DFT results

With HSE06, we obtain for the cesium neptunium plutonium selenide Cs$_{3}$NpPu$_{2}$Se$_{6}$ (space group C2/m) a computed bandgap of 1.78 eV. Calculations on Co2 Ni1 O4 Si1 (space group Cm) (at 600 K) with r2SCAN+U yield a cutoff frequency for 50% of the phonon heat transport in 100 nm grains of 71 cm^-1 and a cutoff frequency for 90% of the phonon heat transport in 100 nm grains of 165 cm^-1. Calculations on the (1-10) surface of C7H5LaO7S (space group P-1) (ending in 2 H (out of 3 H) over H (out of 3 H) and CHO2, from the bulk band edges) with r2SCAN+rVV10 yield a surface electron affinity of 2.65 eV. With MS-PBEl, we obtain for LuInCr2O8 (space group P-3m1) (remark: doubtful) a hole effective mass m$_{h}$* harmonically averaged over directions of 2.863 m_e. With SCAN, we obtain for the chromium nitride Cr$_{4}$N (space group Cmmm) (at 5 GPa) a mean density of states in a window of roughly ±0.2 eV centred on E$_{F}$ of 1.081 states/eV per atom. Calculations on the (120) surface of CuBS2 (space group Pmc21) with r2SCAN yield a specific surface energy of 0.32 J m-2. With r2SCAN, we obtain for Nb1 Sb2 Si1 Ti4 (space group I4/mcm) a computed energy gap including spin-orbit interaction of 0.00 eV. With r2SCAN with HSE06 band edges, we obtain for the In self-interstitial ($\mathrm{In_{i}}$) in indium vanadium oxide InVO$_{4}$ (space group Cmcm) (in the growth that favours it most) an E$_{form}$ at the VBM (q = +3) of -6.32 eV, an E$_{form}$ at the VBM (q = +2) of -3.85 eV, an E$_{form}$ at the VBM (q = +1) of -0.29 eV and an E$_{form}$ at the VBM (q = -1) of 7.48 eV. Calculations on the yttrium zinc germanide Y$_{2}$Zn$_{3}$Ge (space group Fmmm) with r2SCAN yield a density of 6.22 g/cm^3. With r2SCAN shifted to the HSE06 gap, we obtain for the cesium osmium oxide Cs$_{5}$OsO$_{6}$ (space group C2/m) a computed absorption onset relative to the band gap of 0.06 eV, a direct-transition absorption onset at α = 10 × 10⁴ cm⁻¹ of 3.47 eV, a linear absorption coefficient (direct transitions, 589 nm) of 0.00 per μm and a photovoltaic efficiency limit of a 0.5 μm film from direct optical transitions of 20.1 %. Calculations on Cu2 O3 S1 (space group P2$_{1}$/c) (+0.8% biaxial strain in the (010) plane) with r2SCAN yield an effective mass of electrons of 1.91 m_e. With r2SCAN, we obtain for W migration by the interstitial mechanism in AlAs (space group F-43m) (zinc-blende, charge 0) (remark: At the highest saddle the closed shell isn't the lowest electronic state; If the spin changes on the way, to 2 unpaired electrons, the barrier in r2SCAN could be as low as 2.65 eV) a barrier to long-range migration in three dimensions of 2.93 eV. With r2SCAN+rVV10, we obtain for the uranium zirconium sulfide UZrS$_{4}$ (space group C2/m) a density of states at the Fermi energy including spin-orbit interaction of 0.34 per eV per atom. With r2SCAN, we obtain for Pd2Ag3Au4 (space group C2/m) a (ρλ)_max (worst transport axis) of 12.6 ×10⁻¹⁶ Ω m². With r2SCAN+rVV10, we obtain for Ag2 Si1 Te4 Zn1 (space group I$\bar{4}$) an aa component of the lattice thermal conductivity tensor at 300 K (BTE with r2SCAN force constants) of 1.15 W m⁻¹ K⁻¹, a BTE-calculated b-direction phonon thermal conductivity κ$_{ph}$ at 300 K in r2SCAN of 1.15 W m⁻¹ K⁻¹, a r2SCAN BTE lattice thermal conductivity along c at 300 K of 1.00 W m⁻¹ K⁻¹, a Λ$_{50}$ at 300 K (phonon BTE, r2SCAN) of 38.8 nm, a directionally averaged lattice thermal conductivity κ$_{l}$ at 300 K for a monoisotopic composition (Peierls–Boltzmann equation, r2SCAN) of 1.11 W m⁻¹ K⁻¹ and a relative weight of four-phonon processes in the scattering of heat-conducting phonons at 300 K (r2SCAN Boltzmann transport) of 27.0 %. With r2SCAN+rVV10 shifted to the HSE06 gap, we obtain for the rhodium iodide RhI$_{3}$ (space group R$\bar{3}$) a refractive index in the long-wavelength limit of 2.87, an optical permittivity ε$_{opt}$ of 8.26, an optical constant n at 589 nm of 3.74, a Δn (long-wavelength limit) of 0.189, an optical birefringence at 589 nm of 0.356 and a direct-transition absorption onset at α = 1 × 10⁴ cm⁻¹ of 2.14 eV.